Calculated properties

r2SCAN+rVV10 run on Cs3TlAu6S5 in P31m finished: E_hull = 19 meV per atom, E_coh per atom = 3.48 eV/atom, density = 6.88 g/cm3, formation enthalpy with spin-orbit coupling = -0.590 eV/atom
r²SCAN run on tetragonal ordered NaMgSb0.5P0.5 in No. 99 finished: E_hull = 32 meV per atom, E_coh per atom = 2.60 eV/atom, density = 2.82 g/cm3, formation enthalpy with spin-orbit coupling = -0.684 eV/atom
r²SCAN run on tetragonal Pd3 Pt1 S4 in No. 84 finished: E_hull = 4 meV per atom, E_coh per atom = 4.21 eV/atom, density = 7.71 g/cm3, formation enthalpy with spin-orbit coupling = -0.474 eV/atom
r²SCAN run on scheelite-type caesium pertechnetate finished: E_hull = 5 meV per atom, E_coh per atom = 4.91 eV/atom, density = 3.83 g/cm3